Calculated properties

PbSi₅C₄Ge₂ (space group P3m1); LAK; unit cell volume 183.9 Å³; number of atoms in the cell 12
NbCrC2 (space group P4/mmm); HISS; cell volume 41.09 Å³; number of atoms in the cell 4
Y2ScIrAl3Sn2 (space group Amm2); r2SCAN+D3(BJ); volume of the conventional unit cell (18 atoms) 372.7 Å³
Ca₂TiSiO₆ (space group P4/mmm); GGA-PBE; cell volume 105.4 Å³; number of atoms in the cell 10
LiNiGa₂ intermetallic (space group Fm3̄m); GGA-PBEsol; conventional cell volume (Z = 4) 197.9 Å³
Hf₄ZrC₅ (hafnium zirconium carbide) (space group Immm); PET-MAD-S 1.6 (machine-learned potential); unit cell volume 252.6 Å³; number of formula units Z 2
Li₂CdSn intermetallic (space group F4̄3m); GGA-PBEsol; unit-cell volume (16 atoms) 301.2 Å³
perovskite CuSeO3 (space group Pnma); r2SCAN meta-GGA; volume of the conventional unit cell 235.6 Å³; number of formula units Z 4
gamma-MnS (space group P6₃mc); r2SCAN+rVV10; unit cell volume (Z = 2) 84.32 Å³
Na₂CuAu₃ intermetallic (space group R3̄m); r2SCAN meta-GGA; unit cell volume (hexagonal axes) 335.7 Å³; number of atoms in the cell 18; volume per atom 18.65 Å³
Pt₃CuZn₄ intermetallic (space group Cmcm); PET-OMat-S (machine-learned potential); conventional cell volume 457.9 Å³; number of formula units Z 4
SrPdAl₃ intermetallic (space group I4mm); PET-OMat-S (machine-learned potential); unit cell volume (10 atoms) 211.9 Å³